Simulation summary

r²SCAN predicts that In$_2$RhMg (#225) has a ratio of the second-greatest to the greatest of the three principal plasma energies of 1, a share of sunlight that a flat surface absorbs of 43 %, a transmittance of daylight through a film 10 nm thick of 31 %, a plasmonic quality −ε1/ε2 at 633 nm of 0.01, a reflectance at 633 nm of 48 % and a contrast of the reflectance between polarisations at 633 nm of 0 points.